DFT results

r2SCAN run on GeHf (space group Cmcm) finished: minimum over directions of the r2SCAN phonon-limited resistivity ρ at 300 K = 23.30 μΩ-cm, resistivity ratio of the least conductive to the most conductive direction at the r2SCAN level = 1.38, r2SCAN electron-phonon resistivity at 77 K in the Ziman approximation = 4.60 μΩ-cm, temperature coefficient of the phonon-limited resistivity at 300 K in r2SCAN = 0.357 % per K, Drude momentum relaxation time at T = 300 K calculated with r²SCAN = 12.9 fs, unscreened plasma frequency ω_p from the r²SCAN functional = 3.78 eV